compound & symmetry & case & functional & average DOS within approximately ±0.2 eV of the Fermi level [states/eV per atom] \\
\hline
Ba$_2$Zn$_3$ & P$\bar{3}$m1 & - & HSEsol+SOC & 0.640 \\
NbZr$_2$C & Cmcm & biaxial ε$_∥$ = +2%, (010) plane & mBEEF & 0.867 \\